[r²SCAN+D3(BJ)] SnCdBeO4 [I-4]: ΔEf = -1.9 eV atom⁻¹